First-principles data

PBE+U run on EuCo2Cd3 (Cmcm) finished: conventional cell volume (Z = 4) = 505.7 Å³